MoWMnAl (F-43m); r²SCAN (remark: doubtful); conventional cell volume 241.7 Å³; number of atoms in the cell 16
Zr2TiAg (P4_2/mmc); r²SCAN; volume of the unit cell 159.1 Å³; number of atoms in the cell 8; volume per atom 19.89 Å³